Calculated properties

cubic PdCu$_3$(100)/triclinic HfZrO$_4$(001) [baddeleyite (001)] junction / r2SCAN+rVV10 / shortest nearest-neighbor distance across the interface: 1.94 angstrom / dipole potential step across the interface: 0.48 eV
P63/mmc Co(0001) on Pm-3m SrZrO3(100) / r2SCAN+rVV10 / shortest nearest-neighbor distance across the interface: 1.98 angstrom / dipole potential step across the interface: 1.82 eV
hexagonal Zr(0001)/tetragonal TmOI(001) junction / r2SCAN+rVV10 / shortest nearest-neighbor distance across the interface: 3.09 angstrom / dipole potential step across the interface: 1.22 eV
CsCl-type PrMg(111)/InSe(0001) [P6$_3$/mmc] junction / r2SCAN+rVV10 / shortest nearest-neighbor distance across the interface: 2.51 angstrom / dipole potential step across the interface: -1.65 eV
α-Al(110)/tetragonal InGaP$_2$(100) [zincblende (110)] junction, coincidence cell 4 / r2SCAN+rVV10 / shortest nearest-neighbor distance across the interface: 2.37 angstrom / dipole potential step across the interface: -0.265 eV
P-3m1 SiTe2(10-10) on F-43m CdSe(110) / r2SCAN+rVV10 / shortest nearest-neighbor distance across the interface: 2.88 angstrom / dipole potential step across the interface: -0.47 eV
hexagonal Pr(0001)/tetragonal SrWO$_4$(101) junction / r2SCAN+rVV10 / shortest nearest-neighbor distance across the interface: 2.31 angstrom / dipole potential step across the interface: 1.93 eV
hexagonal Mg(10$\bar{1}$1)/tetragonal ScPO$_4$(110) junction, coincidence cell 2 / r2SCAN+rVV10 / shortest nearest-neighbor distance across the interface: 2.02 angstrom / dipole potential step across the interface: -0.0418 eV
P4/mmm MnIr(110) on P63/mmc Mg3BN3(10-10) / r2SCAN+rVV10 / shortest nearest-neighbor distance across the interface: 1.97 angstrom / dipole potential step across the interface: 1.73 eV
monoclinic B$_4$C(010)/SnSe(100) [Pnma] junction / r2SCAN+rVV10 / shortest nearest-neighbor distance across the interface: 1.97 angstrom
monoclinic CoGe(001)/α-W(110) junction / r2SCAN+rVV10 / shortest nearest-neighbor distance across the interface: 2.24 angstrom
cubic FeNi$_3$(100)/cubic BaTe(100) junction / r2SCAN+rVV10 / shortest nearest-neighbor distance across the interface: 2.69 angstrom / dipole potential step across the interface: 2.16 eV
cubic ZrIr$_3$(110)/tetragonal Bi$_2$O$_2$Se(103) junction / r2SCAN+rVV10 / shortest nearest-neighbor distance across the interface: 2.05 angstrom / dipole potential step across the interface: -0.363 eV
P63/mmc AuSn(10-10) on P63/mmc InSe(0001) / r2SCAN+rVV10 / shortest nearest-neighbor distance across the interface: 2.97 angstrom / dipole potential step across the interface: -0.03 eV
R-3m PtCoO2(11-20) on P41212 TeO2(101) / r2SCAN+rVV10 / shortest nearest-neighbor distance across the interface: 1.82 angstrom / dipole potential step across the interface: -0.11 eV
tetragonal CoPt(001)/cubic SrO(100) junction / r2SCAN+rVV10 / shortest nearest-neighbor distance across the interface: 2.28 angstrom / dipole potential step across the interface: 2.67 eV